Simulation summary

PBEsol gives perovskite InCrO3 (remark: not the ground state) a cell volume V (20 atoms) of 208.3 Å³.

PBEsol predicts that tetragonal BaTiO3 in P4mm has a cell volume V of 63.30 Å³, a number of atoms in the cell of 5 and a volume per atom of 12.66 Å³.

HSE06 gives monoclinic Sr3CdTa8O24 in Pm a unit cell volume (Z = 1) of 468.7 Å³ and a volume per atom of 13.02 Å³.

PET-MAD-S 1.6 (machine-learned potential) predicts that HgZnSSe in R3m has a conventional cell volume (hexagonal axes) of 292.1 Å³ and a number of atoms in the cell of 12.

r2SCAN gives tetragonal CdSO4 (cadmium sulfate) in I41/a a unit cell volume (24 atoms) of 268.1 Å³.

r2SCAN predicts that tetragonal SnGe7C2 in I-4m2 has a cell volume V of 382.6 Å³ and a number of formula units Z of 2.

PBEsol predicts that orthorhombic CuAl5 in Pmmm has a volume of the unit cell (Z = 1) of 91.44 Å³.

MS0 predicts that cubic La7In in Fm-3m has a unit cell volume of 1064 Å³, a number of formula units Z of 4 and a volume per atom of 33.26 Å³.

r2SCAN gives monoclinic V5Ru2 in C2/m a unit cell volume (Z = 2) of 184.4 Å³.

PET-OMat-S+D3(BJ) (machine-learned potential) predicts that tetragonal Cs5Sr2Sb3 in I4/mmm has a unit-cell volume of 955.5 Å³ and a number of atoms in the cell of 20.

LDA predicts that tetragonal Al2PtPd in P4/mmm has a volume of the conventional unit cell of 55.48 Å³ and a number of formula units Z of 1.

PBEsol gives tetragonal KBa2SbO in P4/mmm a conventional cell volume of 149.0 Å³, a number of atoms in the cell of 5 and a volume per atom of 29.79 Å³.